r2SCAN+rVV10 predicts that amorphous As41Ge18Te41 (remark: a learned potential made the glass; its conductivities tend to be high) has a Cahill-Pohl minimum thermal conductivity at 300 K of 0.29 W/(m K), a Cahill-Pohl minimum thermal conductivity at high temperature of 0.29 W/(m K), a longitudinal speed of sound of 2.43 km/s and a transverse speed of sound of 1.34 km/s.
r2SCAN+rVV10 gives amorphous B47C53 (mass density 2.710 g cm⁻³) (remark: a learned potential made the glass) a Cahill-Pohl minimum thermal conductivity at 300 K of 1.9 W/(m K), a Cahill-Pohl minimum thermal conductivity at high temperature of 4.5 W/(m K), a longitudinal speed of sound of 13.6 km/s and a transverse speed of sound of 8.08 km/s.
r2SCAN+rVV10 gives amorphous Sb48Te52 (remark: a learned potential made the glass; its conductivities tend to be high) a Cahill-Pohl minimum thermal conductivity at 300 K of 0.23 W/(m K), a Cahill-Pohl minimum thermal conductivity at high temperature of 0.24 W/(m K), a longitudinal speed of sound of 2.21 km/s and a transverse speed of sound of 1.18 km/s.
r2SCAN+rVV10 gives amorphous La0.54Al0.46O1.5 (remark: a learned potential made the glass) a Cahill-Pohl minimum thermal conductivity at 300 K of 0.87 W/(m K), a Cahill-Pohl minimum thermal conductivity at high temperature of 0.96 W/(m K), a longitudinal speed of sound of 5.06 km/s and a transverse speed of sound of 2.61 km/s.
r2SCAN+rVV10 predicts that amorphous Al0.56Hf0.29La0.15OxNy (N/(N+O) = 0.13) (remark: a learned potential made the glass) has a Cahill-Pohl minimum thermal conductivity at 300 K of 1.0 W/(m K), a Cahill-Pohl minimum thermal conductivity at high temperature of 1.2 W/(m K), a longitudinal speed of sound of 5.55 km/s and a transverse speed of sound of 2.92 km/s.
r2SCAN+rVV10 gives amorphous ZrO2-TiO2-Nb2O5 (41.3 mol% TiO2 and 5.8 mol% Nb2O5, balance ZrO2) (remark: a learned potential made the glass) a Cahill-Pohl minimum thermal conductivity at 300 K of 1.1 W/(m K), a Cahill-Pohl minimum thermal conductivity at high temperature of 1.3 W/(m K), a longitudinal speed of sound of 5.93 km/s and a transverse speed of sound of 3.10 km/s.
r2SCAN+rVV10 gives amorphous Al0.89Ba0.11OxNy (N/(N+O) = 0.43) (remark: a learned potential made the glass) a Cahill-Pohl minimum thermal conductivity at 300 K of 1.3 W/(m K), a Cahill-Pohl minimum thermal conductivity at high temperature of 1.7 W/(m K), a longitudinal speed of sound of 7.54 km/s and a transverse speed of sound of 4.19 km/s.
r2SCAN+rVV10 gives amorphous Sb54Ge13Te33 (remark: a learned potential made the glass; its conductivities tend to be high) a Cahill-Pohl minimum thermal conductivity at 300 K of 0.28 W/(m K), a Cahill-Pohl minimum thermal conductivity at high temperature of 0.29 W/(m K), a longitudinal speed of sound of 2.51 km/s and a transverse speed of sound of 1.39 km/s.
r2SCAN+rVV10 gives amorphous Ta2O5-Nb2O5-SiO2 (32.7 mol% Nb2O5 and 18.2 mol% SiO2, balance Ta2O5) (remark: a learned potential made the glass) a Cahill-Pohl minimum thermal conductivity at 300 K of 0.78 W/(m K), a Cahill-Pohl minimum thermal conductivity at high temperature of 0.83 W/(m K), a longitudinal speed of sound of 4.14 km/s and a transverse speed of sound of 2.38 km/s.
r2SCAN+rVV10 predicts that amorphous Zn39In31Zr30 oxide (remark: a learned potential made the glass) has a Cahill-Pohl minimum thermal conductivity at 300 K of 0.94 W/(m K), a Cahill-Pohl minimum thermal conductivity at high temperature of 1.1 W/(m K), a longitudinal speed of sound of 5.31 km/s and a transverse speed of sound of 2.59 km/s.
r2SCAN+rVV10 gives amorphous C0.56Si0.26H0.18 (mass density 2.434 g cm⁻³) (remark: a learned potential made the glass) a Cahill-Pohl minimum thermal conductivity at 300 K of 1.7 W/(m K), a Cahill-Pohl minimum thermal conductivity at high temperature of 2.6 W/(m K), a longitudinal speed of sound of 9.90 km/s and a transverse speed of sound of 5.85 km/s.
r2SCAN+rVV10 predicts that amorphous Hf0.62Si0.38OxNy (N/(N+O) = 0.41) (remark: a learned potential made the glass) has a Cahill-Pohl minimum thermal conductivity at 300 K of 0.99 W/(m K), a Cahill-Pohl minimum thermal conductivity at high temperature of 1.1 W/(m K), a longitudinal speed of sound of 5.24 km/s and a transverse speed of sound of 2.77 km/s.
r2SCAN+rVV10 predicts that amorphous Sn0.8Zr0.14Zn0.06O1.94 (remark: a learned potential made the glass) has a Cahill-Pohl minimum thermal conductivity at 300 K of 1.0 W/(m K), a Cahill-Pohl minimum thermal conductivity at high temperature of 1.1 W/(m K), a longitudinal speed of sound of 5.44 km/s and a transverse speed of sound of 2.82 km/s.
r2SCAN+rVV10 predicts that amorphous Ge16S43Sb19Te22 (remark: a learned potential made the glass; its conductivities tend to be high) has a Cahill-Pohl minimum thermal conductivity at 300 K of 0.28 W/(m K), a Cahill-Pohl minimum thermal conductivity at high temperature of 0.29 W/(m K), a longitudinal speed of sound of 2.39 km/s and a transverse speed of sound of 1.32 km/s.
r2SCAN+rVV10 gives amorphous As45Ge20Se35 (remark: a learned potential made the glass; its conductivities tend to be high) a Cahill-Pohl minimum thermal conductivity at 300 K of 0.33 W/(m K), a Cahill-Pohl minimum thermal conductivity at high temperature of 0.34 W/(m K), a longitudinal speed of sound of 2.60 km/s and a transverse speed of sound of 1.42 km/s.
r2SCAN+rVV10 predicts that amorphous La2O3-Nb2O5 (49 mol% Nb2O5, balance La2O3) (remark: a learned potential made the glass) has a Cahill-Pohl minimum thermal conductivity at 300 K of 0.77 W/(m K), a Cahill-Pohl minimum thermal conductivity at high temperature of 0.84 W/(m K), a longitudinal speed of sound of 4.58 km/s and a transverse speed of sound of 2.25 km/s.
r2SCAN+rVV10 predicts that amorphous Si0.55Al0.45OxNy (N/(N+O) = 0.31) (remark: a learned potential made the glass) has a Cahill-Pohl minimum thermal conductivity at 300 K of 1.4 W/(m K), a Cahill-Pohl minimum thermal conductivity at high temperature of 1.9 W/(m K), a longitudinal speed of sound of 8.10 km/s and a transverse speed of sound of 4.64 km/s.
r2SCAN+rVV10 predicts that amorphous As41Se59 (remark: a learned potential made the glass; its conductivities tend to be high) has a Cahill-Pohl minimum thermal conductivity at 300 K of 0.26 W/(m K), a Cahill-Pohl minimum thermal conductivity at high temperature of 0.27 W/(m K), a longitudinal speed of sound of 2.17 km/s and a transverse speed of sound of 1.15 km/s.
r2SCAN+rVV10 gives amorphous B0.49H0.3N0.21 (mass density 2.272 g cm⁻³) (remark: a learned potential made the glass) a Cahill-Pohl minimum thermal conductivity at 300 K of 2.0 W/(m K), a Cahill-Pohl minimum thermal conductivity at high temperature of 4.2 W/(m K), a longitudinal speed of sound of 11.9 km/s and a transverse speed of sound of 6.99 km/s.
r2SCAN+rVV10 predicts that amorphous As0.4Te0.5Se0.1 (remark: a learned potential made the glass; its conductivities tend to be high) has a Cahill-Pohl minimum thermal conductivity at 300 K of 0.25 W/(m K), a Cahill-Pohl minimum thermal conductivity at high temperature of 0.26 W/(m K), a longitudinal speed of sound of 2.21 km/s and a transverse speed of sound of 1.21 km/s.
r2SCAN+rVV10 gives amorphous Nb48Hf30Ta14Ti8 oxide (remark: a learned potential made the glass) a Cahill-Pohl minimum thermal conductivity at 300 K of 0.80 W/(m K), a Cahill-Pohl minimum thermal conductivity at high temperature of 0.86 W/(m K), a longitudinal speed of sound of 4.15 km/s and a transverse speed of sound of 2.38 km/s.
r2SCAN+rVV10 gives amorphous Ga14Ge29Se40Te17 (remark: a learned potential made the glass; its conductivities tend to be high) a Cahill-Pohl minimum thermal conductivity at 300 K of 0.33 W/(m K), a Cahill-Pohl minimum thermal conductivity at high temperature of 0.33 W/(m K), a longitudinal speed of sound of 2.65 km/s and a transverse speed of sound of 1.48 km/s.
r2SCAN+rVV10 predicts that amorphous HfO2-Al2O3-SiO2 (32.5 mol% SiO2 and 20.5 mol% Al2O3, balance HfO2) (remark: a learned potential made the glass) has a Cahill-Pohl minimum thermal conductivity at 300 K of 1.0 W/(m K), a Cahill-Pohl minimum thermal conductivity at high temperature of 1.2 W/(m K), a longitudinal speed of sound of 5.46 km/s and a transverse speed of sound of 2.95 km/s.
r2SCAN+rVV10 gives amorphous Ge15Sb13Te72 (remark: a learned potential made the glass; its conductivities tend to be high) a Cahill-Pohl minimum thermal conductivity at 300 K of 0.24 W/(m K), a Cahill-Pohl minimum thermal conductivity at high temperature of 0.24 W/(m K), a longitudinal speed of sound of 2.25 km/s and a transverse speed of sound of 1.21 km/s.
r2SCAN+rVV10 gives amorphous Si0.69Y0.31OxNy (N/(N+O) = 0.2) (remark: a learned potential made the glass) a Cahill-Pohl minimum thermal conductivity at 300 K of 1.1 W/(m K), a Cahill-Pohl minimum thermal conductivity at high temperature of 1.4 W/(m K), a longitudinal speed of sound of 6.38 km/s and a transverse speed of sound of 3.53 km/s.
r2SCAN+rVV10 gives amorphous In75Sn15Ga10 oxide (remark: a learned potential made the glass) a Cahill-Pohl minimum thermal conductivity at 300 K of 0.91 W/(m K), a Cahill-Pohl minimum thermal conductivity at high temperature of 1.0 W/(m K), a longitudinal speed of sound of 5.01 km/s and a transverse speed of sound of 2.55 km/s.
r2SCAN+rVV10 predicts that amorphous O9Si91 (mass density 2.122 g cm⁻³) (remark: a learned potential made the glass) has a Cahill-Pohl minimum thermal conductivity at 300 K of 0.97 W/(m K), a Cahill-Pohl minimum thermal conductivity at high temperature of 1.1 W/(m K), a longitudinal speed of sound of 7.10 km/s and a transverse speed of sound of 4.33 km/s.
r2SCAN+rVV10 predicts that amorphous Ta2O5-La2O3-HfO2 (31.9 mol% HfO2 and 26.1 mol% La2O3, balance Ta2O5) (remark: a learned potential made the glass) has a Cahill-Pohl minimum thermal conductivity at 300 K of 0.76 W/(m K), a Cahill-Pohl minimum thermal conductivity at high temperature of 0.82 W/(m K), a longitudinal speed of sound of 4.25 km/s and a transverse speed of sound of 2.18 km/s.
r2SCAN+rVV10 predicts that amorphous In0.1429Ga0.1429Zn0.1429O0.5714 (remark: a learned potential made the glass) has a Cahill-Pohl minimum thermal conductivity at 300 K of 0.94 W/(m K), a Cahill-Pohl minimum thermal conductivity at high temperature of 1.1 W/(m K), a longitudinal speed of sound of 5.06 km/s and a transverse speed of sound of 2.54 km/s.
r2SCAN+rVV10 predicts that amorphous Hf70Sc18Al12 oxynitride with 50% N (remark: a learned potential made the glass) has a Cahill-Pohl minimum thermal conductivity at 300 K of 0.97 W/(m K), a Cahill-Pohl minimum thermal conductivity at high temperature of 1.1 W/(m K), a longitudinal speed of sound of 5.23 km/s and a transverse speed of sound of 2.70 km/s.
r2SCAN+rVV10 gives amorphous In9Se91 (remark: a learned potential made the glass; its conductivities tend to be high) a Cahill-Pohl minimum thermal conductivity at 300 K of 0.24 W/(m K), a Cahill-Pohl minimum thermal conductivity at high temperature of 0.24 W/(m K), a longitudinal speed of sound of 2.08 km/s and a transverse speed of sound of 1.10 km/s.
r2SCAN+rVV10 gives amorphous HfO2-SiO2-Al2O3 (40.2 mol% SiO2 and 5.8 mol% Al2O3, balance HfO2) (remark: a learned potential made the glass) a Cahill-Pohl minimum thermal conductivity at 300 K of 0.91 W/(m K), a Cahill-Pohl minimum thermal conductivity at high temperature of 1.0 W/(m K), a longitudinal speed of sound of 4.69 km/s and a transverse speed of sound of 2.58 km/s.